Crystal, Symmetry, Functional, Second-order elastic constant C44 [GPa], Second-order elastic constant C55 [GPa], Second-order elastic constant C66 [GPa]
Ge3O4, Pbam, DFT-r2SCAN, 22.5, 51.2, 56.5